Task: estimate the r2SCAN result for RbGeB3O7 (space group Pna21).
Answer: B–O nearest-neighbor distance 1.35 angstrom, Ge–O nearest-neighbor distance 1.73 angstrom and Rb–O nearest-neighbor distance 2.87 angstrom

Q: What does r2SCAN give for SrIn2S4 (space group Cmcm)?
A: The indium 5s occupation number per atom is 0.9, the occupied In 5s band centre relative to the VBM is -5.69 eV, the indium 5p occupation number per atom is 1.5, the sulfur 3p occupation number per atom is 4.9 and the occupied S 3p band centre relative to the VBM is -1.73 eV.

Task: estimate the ωB97X result for CdSiN2 (space group I-42d).
Answer: mean atomic volume 11.8 Å³/atom

Q: What does BLYP, Reuss's bound, as under hydrostatic pressure give for alpha-Mn3O4?
A: The K_0 is 96 GPa.
Experiment gives it a bulk modulus of 137 GPa (hausmannite, powder, isothermal, K' assumed 4, diamond anvil cell XRD).